Computed values

Y2TeSe2 (space group Immm), F on Se's site by DFT-HSE06 => ε(+/0) − E<sub>v</sub> 2.11 eV, E<sub>c</sub> − ε(+/0) 0.03 eV
trigonal magnesium carbonate (space group P321, No. 150) by DFT-r2SCAN => effective mass of electrons 1.20 mₑ
Ta<sub>3</sub>Rh electrode on amorphous HfO<sub>2</sub> by r2SCAN with HSE06 band edges (remark: a learned potential made the glass; doubtful) => Schottky barrier to the valence band 4.011 eV
BeO, N migration by the interstitial mechanism, wurtzite, charge -3 by RPA+ on HSE06's orbitals (remark: this method missed its lab check) => barrier to long-range migration in 3D 3.03 eV
tetragonal Ir<sub>2</sub>TiAl (space group I4/mmm, No. 139) by DFT-r2SCAN => percentage change in lattice constant a for a volume change of 1% 0.33, per cent change in c-axis length for a unit-cell volume change of 1 per cent 0.35
TiPdNiAl (space group F-43m) by M06-SX => DOS near E<sub>F</sub> (about ±0.2 eV) 0.471 states/eV per atom
orthorhombic Pt<sub>8</sub>Au (space group Immm, No. 71) by DFT-r2SCAN => perceptual lightness L* 89, a* (CIELAB colour) 0.00, b* value 4, chroma C* 4
zircon-type ScAsO4 (space group I41/amd), interstitial H by DD-RSH-CAM => ε(+/−) − E<sub>v</sub> 5.71 eV, E<sub>c</sub> − ε(+/−) 1.98 eV